Computed values

compound, symmetry, theory, result
Fe9Al13Ge2, P2/m, r²SCAN, unit cell volume 299.5 Å³; number of formula units Z 1
CdGePAs, C2, PET-OMAD-S (machine-learned potential), unit cell volume (16 atoms) 375.8 Å³
BiAsS3, P21, r²SCAN+rVV10, unit cell volume (10 atoms) 254.9 Å³
Mg3Ga2Se6 (magnesium gallium selenide), C2, HSE, unit cell volume (22 atoms) 573.3 Å³
ZrSi5C6, P3m1, GFN1-xTB (tight binding), unit cell volume 146.3 Å³; number of atoms in the cell 12
SnI2O6F2, P21, r²SCAN+rVV10, unit cell volume 317.9 Å³; number of formula units Z 2; volume per atom 14.45 Å³
SnSF2, P4/nmm, r²SCAN, unit cell volume (32 atoms) 661.1 Å³; volume per atom 20.66 Å³
Cu-Al compound Cu15Al4, P4/mmm, EAM (force field), unit cell volume 235.3 Å³; number of atoms in the cell 19